DFT results

AlGaScLa in F4̄3m was studied in r2SCAN, where its unit-cell volume (Z = 4) equals 369.8 Å³.

Within PBEsol, L21 Fe₂MnSi is found to have a volume of the unit cell (16 atoms) of 168.3 Å³.

Ge₄SSe₃ in Pm was studied in LDA, where its volume of the unit cell equals 169.0 Å³ and its number of atoms in the cell equals 8.

In2GaBP4 in P1 was studied in PBEsol, where its volume of the unit cell (Z = 2) equals 320.4 Å³.

ReV₂O₇ in Pa3̄ was studied in HSE06, where its cell volume (40 atoms) equals 644.4 Å³ and its volume per atom equals 16.11 Å³.

Within PBEsol, MoFe in Cmme is found to have a cell volume of 106.2 Å³ and a number of formula units Z of 4.

AlGa₂InAs₄ in Amm2 was studied in PET-OMat-S (machine-learned potential), where its cell volume equals 402.6 Å³ and its number of atoms in the cell equals 16.

Within PBEsol, FeLaGe₃ in I4mm is found to have a cell volume V (Z = 2) of 182.8 Å³ and a volume per atom of 18.28 Å³.

Within PBEsol, Zn₂Ba₄N₂SbAs in Pm is found to have a unit cell volume (Z = 1) of 265.0 Å³.

IrYSi₃ in I4mm was studied in HSE06, where its unit cell volume (Z = 2) equals 169.3 Å³ and its volume per atom equals 16.93 Å³.

TiPbO₃ in R3m was studied in MACE-MPA-0 (machine-learned potential), where its unit cell volume (hexagonal axes, Z = 3) equals 195.3 Å³ and its volume per atom equals 13.02 Å³.

Within MACE-MPA-0 (machine-learned potential), RbYOS in Pmm2 is found to have a conventional cell volume of 113.7 Å³ and a number of atoms in the cell of 4.

TiCr₂K₂Se₆ in C2/m was studied in r2SCAN+rVV10, where its unit cell volume (22 atoms) equals 542.3 Å³.

Within PBE, RhCo₄Fe₃B₂ in P4/mbm is found to have a unit cell volume of 213.2 Å³, a number of atoms in the cell of 20 and a volume per atom of 10.66 Å³.

TaCs₃S₄ in I4̄3m was studied in HSE06, where its unit cell volume equals 614.4 Å³ and its number of atoms in the cell equals 16.

C3Sb in P-3m1 was studied in r2SCAN+rVV10, where its cell volume V (Z = 2) equals 136.8 Å³.

Within HSE06, LiNbO3-type SnZnO₃ in R3c is found to have a cell volume (hexagonal axes) of 336.7 Å³ and a number of atoms in the cell of 30.

Cs4Au6S5 in P31m was studied in PET-OMat-S (machine-learned potential), where its unit cell volume equals 541.6 Å³, its number of formula units Z equals 1 and its volume per atom equals 36.11 Å³.

Al₈Cu₄Ca in I4/mmm was studied in r2SCAN, where its volume of the unit cell (Z = 2) equals 392.4 Å³.

Sn₃Ag₈ in C2/m was studied in r2SCAN, where its volume of the unit cell equals 421.0 Å³ and its number of formula units Z equals 2.

In₃PAs₂ in Immm was studied in GFN1-xTB (tight binding), where its unit cell volume equals 234.4 Å³, its number of atoms in the cell equals 12 and its volume per atom equals 19.53 Å³.

Ga₂CuSc in Cmcm was studied in PET-OMAD-S (machine-learned potential), where its unit cell volume (Z = 4) equals 249.1 Å³.

Mo₂SSe₂Te in P3m1 was studied in LDA, where its unit cell volume equals 117.7 Å³ and its number of formula units Z equals 1.

Within r2SCAN0, Pt₂NaTe₃ in R3̄m is found to have a cell volume V (hexagonal axes) of 998.6 Å³ and a number of formula units Z of 6.

Within r2SCAN+U, NiCdF₅ in C2/c is found to have a unit cell volume of 358.7 Å³ and a number of atoms in the cell of 28.

Within MACE-MPA-0 (machine-learned potential), ZrTiLa₄O₁₀ in Amm2 is found to have a unit cell volume of 556.7 Å³, a number of formula units Z of 2 and a volume per atom of 17.40 Å³.

Within r2SCAN, YZrSi in P4/nmm is found to have a cell volume of 137.2 Å³, a number of formula units Z of 2 and a volume per atom of 22.86 Å³.

Within r2SCAN, B11 AgTi in P4/nmm is found to have a cell volume (Z = 2) of 68.53 Å³.

ZnPbSeTe in P3m1 was studied in r2SCAN, where its volume of the conventional unit cell (12 atoms) equals 401.2 Å³.

Fe₄Li₄S₄Te₃Se in P3m1 was studied in LDA, where its volume of the unit cell equals 290.2 Å³ and its number of atoms in the cell equals 16.

Ti4CoAl3 in Cm was studied in HSE06, where its cell volume V (16 atoms) equals 244.9 Å³ and its volume per atom equals 15.31 Å³.

Cd4As2I3 in Pa-3 was studied in rVV10, where its unit cell volume (Z = 8) equals 2331 Å³ and its volume per atom equals 32.38 Å³.